Calculated properties

At the DFT-r2SCAN level, monoclinic KSbS (space group P2₁/m, No. 11) shows a directionally averaged hole effective mass (harmonic mean) of 0.647 m₀. At the r²SCAN+rVV10 level, tetragonal LaSbTe (space group P4/nmm, No. 129) shows a V/N of 31 Å³ per atom.